DFT results

Rb2LiCrCl6 (No. 164)
functional: r2SCAN+U+rVV10
Weiss constant θ: -8.6 K